Q: What does r2SCAN+rVV10 give for Pb₂WO₅ (P2₁/c)?
A: The volume of the conventional unit cell is 1077 Å³ and the number of formula units Z is 8.

Q: What does r2SCAN+rVV10 give for Ba₂NH (P-3m1)?
A: The unit-cell volume is 89.96 Å³ and the number of formula units Z is 1.

Task: estimate the DFT (PBEsol) result for HfSb (P2₁3).
Answer: cell volume V (8 atoms) 172.0 Å³

Task: estimate the DFT (PBEsol) result for MgBe₃Te₄ (P-43m).
Answer: unit cell volume 198.3 Å³ and number of formula units Z 1

Task: estimate the PET-OMat-S (machine-learned potential) result for Zr3TiN4 (Pm-3m).
Answer: conventional cell volume (8 atoms) 92.89 Å³ and volume per atom 11.61 Å³

Q: What does DFT (r2SCAN) give for hexagonal Na3Sb (P63/mmc)?
A: The unit-cell volume (8 atoms) is 233.8 Å³ and the volume per atom is 29.22 Å³.

Task: estimate the DFT (r2SCAN) result for MgCdZnSe₂S (P1).
Answer: volume of the unit cell 295.9 Å³, number of atoms in the cell 12 and volume per atom 24.66 Å³

Q: What does DFT (PBE) give for BaHf3O6 (P4/mmm)?
A: The unit cell volume is 140.5 Å³ and the number of atoms in the cell is 10.

Task: estimate the r2SCAN+rVV10 result for ordered Na₀.₅Li₀.₅BeAs (P4/nmm).
Answer: unit cell volume (12 atoms) 188.2 Å³

Task: estimate the revPBE result for Ti₆BSnSi (P-6).
Answer: unit cell volume (9 atoms) 144.8 Å³ and volume per atom 16.08 Å³

Q: What does DFT (r2SCAN) give for CaCo₂SiSn (I4mm)?
A: The conventional cell volume is 171.3 Å³ and the number of atoms in the cell is 10.

Task: estimate the BEEF-vdW result for ordered BaMg₀.₅Cd₀.₅ (P4/mmm).
Answer: unit-cell volume 161.4 Å³ and number of atoms in the cell 4